DFT results

formula; space group; method; magnitude of the U spin magnetic moment with spin-orbit coupling [Bohr magnetons]; net spin magnetisation including spin-orbit coupling [μB per formula unit]
NaUF6; Fm-3m, #225; r²SCAN+U; 0.81; 0.94